RbFeTe2 [Cccm] was studied in r²SCAN+rVV10, where its conventional cell volume (Z = 4) equals 537.9 Å³.